Crystal  Symmetry  Theory  Bulk modulus [GPa]
ordered Hf1.5Zr0.5Si  Fmm2  r²SCAN  144
AgRbO2  Cmcm  r²SCAN  32
MgSc2Ni  P4/mmm  PBEsol  59
GaPdPt2  P4/mmm  r²SCAN  218
RhNaS2  R3m  PET-OMAD-S (machine-learned potential)  58
C13H12Br2N4OPb  P-1  r²SCAN+rVV10  18
Mn2TaB4  Immm  r²SCAN  262
MgCa5S6  C2/m  r²SCAN  63
MoTaAgO6  P-31c  r²SCAN  85
Cr6HoGe6  Amm2  r²SCAN  86
Sr2Mo4SiGe3C2  I4mm  PBEsol  146
Bi2Pd9Mn  P4/mmm  r²SCAN  148
Sc5SiS4  I4/m  r²SCAN  98
Co2Al  Cmmm  r²SCAN  186
Sr2BN2Cl  Pnma  r²SCAN  57
Al3NiSc  Pnma  r²SCAN  108